Calculated properties

formula; symmetry; functional; N(EF) with SOC [per eV per atom]; cohesive energy with SOC [eV/atom]
VMnRuIr; F-43m; r2SCAN; 0.28; 5.50